DFT results

AM05 gives a (10-10) surface slab of LiLaAg2P2 (around 15 Å in thickness, indices relative to the ordered structure's axes, outermost Ag exchanged for Cu) an ionization potential (IP) of 3.1 eV.
DD-r2SCANH with spin-orbit coupling gives Rb2HgF4 (space group Cmce, #64) a calculated bandgap of 6.4 eV.